{"compound": "CsPbBO3", "space_group": "P213", "method": "DFT-r2SCAN", "K/G": 6.16, "longitudinal elastic wave velocity (v_l) [km/s]": 2.02, "shear wave velocity [km/s]": 0.74, "mean sound speed [km/s]": 0.84, "θ_Debye [K]": 90, "κ_ph,min [W/m·K]": 0.25}
{"compound": "trigonal LaZrSbO6", "space_group": "P-31c", "method": "DFT-r2SCAN", "energy above the convex hull [meV/atom]": 48, "cohesive energy [eV/atom]": 6.17, "calculated density [g/cm³]": 5.69, "energy of formation including the spin-orbit interaction [eV/atom]": -2.915}
{"compound": "triclinic Nb2F13", "space_group": "P-1", "method": "r2SCAN+SOC", "magnetic anisotropy energy density [MJ/m³]": 0.010, "magneto-crystalline anisotropy energy E_MCA [meV per magnetic atom]": 0.013, "magnetization due to electron spin [T]": 0.06}
{"compound": "triclinic MgHfV2O6", "space_group": "P1", "method": "r2SCAN+U", "effective hole mass 8° away from the [111] direction [m0]": 7.3, "effective hole mass 12° away from the [1−11] direction [m0]": 22}
{"compound": "Pd8InGe2", "space_group": "Immm", "method": "DFT-r2SCAN", "free-carrier plasma frequency [eV]": 4.87, "v_F,rms [×10⁵ m/s]": 6.80, "figure of merit ρ_0λ [×10⁻¹⁶ Ω m²]": 15.0, "smallest intraband plasma frequency [eV]": 4.46, "max. plasma freq. [eV]": 5.57, "ρλ along the most favorable axis [×10⁻¹⁶ Ω m²]": 11.8}
{"compound": "rhombohedral CuIn2SbO6", "space_group": "R3", "method": "DFT-r2SCAN", "ρλ along the worst axis [×10⁻¹⁶ Ω m²]": 567}
{"compound": "monoclinic zirconium(IV) oxide", "space_group": "P2_1/c", "system": "C substituting for O complexed with the O vacancy", "method": "DFT-HSE06", "remark": "C_O–v_O(+6) may not be converged", "total magnetization for charge state q = +6 [μB]": 0}
{"compound": "cubic Fr2TlYBr6", "space_group": "Fm-3m", "method": "r2SCAN+rVV10", "principal EFG component V_zz at the Fr site [×10²¹ V/m²]": 0.00, "principal EFG component V_zz at the Tl site [×10²¹ V/m²]": 0.00, "principal EFG component V_zz at the Y site [×10²¹ V/m²]": 0.00, "principal EFG component V_zz at the Br site [×10²¹ V/m²]": 8.86, "asymmetry parameter of the electric field gradient at Br": 0.00, "Br NQCC (absolute value) [MHz]": 66.1}
{"compound": "tetragonal CaPbZn2F8", "space_group": "I-4", "method": "DFT-r2SCAN", "mean Ca Bader volume [Å^3]": 11.4, "mean Pb Bader volume [Å^3]": 19.5, "mean Zn Bader volume [Å^3]": 10.0, "mean F Bader volume [Å^3]": 14.3}
{"compound": "trigonal Cr6O", "space_group": "P-31m", "method": "BLYP", "average volume per atom [Å^3/atom]": 11.4}
{"compound": "rhombohedral AlSnTe", "space_group": "R-3m", "method": "DFT-r2SCAN", "ΔE_f [eV/atom]": -0.27}
{"compound": "monoclinic K3PrAc2Se6", "space_group": "C2/m", "method": "r2SCAN+rVV10", "average volume per atom [Å^3/atom]": 33.0}
{"compound": "La2Ni3SnGe4", "space_group": "P-4m2", "method": "DFT-r2SCAN", "N(E_F) including spin-orbit coupling [per eV per atom]": 0.35}
{"compound": "cubic lithium hexahydridoplatinate(IV)", "space_group": "Fm-3m", "system": "H self-interstitial", "method": "DFT-HSE06", "remark": "further charges may be stable", "ε(+/-) − E_v [eV]": 3.19, "E_c − ε(+/-) [eV]": 0.70}
{"compound": "orthorhombic Sr2Ag5In4", "space_group": "Fmmm", "method": "DFT-r2SCAN", "ρλ along the worst axis [×10⁻¹⁶ Ω m²]": 26.8}
{"compound": "hexagonal TiNbAl", "space_group": "P6_3/mmc", "method": "SevenNet-l3i5 (machine-learned potential)", "average volume per atom [Å^3/atom]": 16.7}
{"compound": "rhombohedral AgZnF3", "space_group": "R-3c", "system": "hole carriers", "method": "HSE06+SOC", "remark": "The holes are so heavy that they may hop rather than move in bands, which the calculation assumes", "Seebeck coefficient at room temperature and a carrier concentration of 1e+18 cm⁻³ [μV K⁻¹]": 891, "Seebeck coefficient at room temperature and a carrier concentration of 1e+19 cm⁻³ [μV K⁻¹]": 692, "Seebeck coefficient at room temperature and a carrier concentration of 1e+20 cm⁻³ [μV K⁻¹]": 494, "Seebeck coefficient at room temperature and a carrier concentration of 1e+21 cm⁻³ [μV K⁻¹]": 295}
{"compound": "(110) triclinic Zr4WMo7O32 surface", "space_group": "P1", "method": "DFT-r2SCAN", "surface formation energy [J/m²]": 0.66}
{"compound": "orthorhombic Y5Sn13", "space_group": "Immm", "method": "DFT-r2SCAN", "DOS at E_F [per eV per atom]": 0.37}
{"compound": "monoclinic Li4CoPtO6", "space_group": "C2", "method": "r2SCAN+U", "total magnetic moment per atom [Bohr magnetons per atom]": 0.08}
{"compound": "trigonal MgGeTeO6", "space_group": "P312", "method": "DFT-HSE06", "theoretical E_gap [eV]": 4.86}
{"compound": "V2Pd", "space_group": "P4/nmm", "method": "DFT-PBEsol", "stiffness matrix element C33 [GPa]": 251.3, "stiffness matrix element C44 [GPa]": 49.87, "unscreened plasma energy averaged over polarisation directions [eV]": 4.562, "intraband plasma energy for polarisation parallel to the basal plane [eV]": 5.171, "intraband plasma energy for polarisation parallel to the c axis [eV]": 2.992, "bulk resistivity × MFP, directional mean [10⁻¹⁶ Ω m²]": 9.096}
{"compound": "tetragonal NiIr4In5", "space_group": "P4/mmm", "system": "193Ir Mössbauer spectroscopy", "method": "DFT-r2SCAN", "average Mössbauer isomer shift (IS) referenced to iridium metal [mm/s]": -1.40}
{"compound": "tetragonal BaSrS2", "space_group": "P4/nmm", "method": "r2SCAN+rVV10", "⟨q_Bader⟩(Ba) [e]": 1.45, "⟨q_Bader⟩(Sr) [e]": 1.54, "⟨q_Bader⟩(S) [e]": -1.49}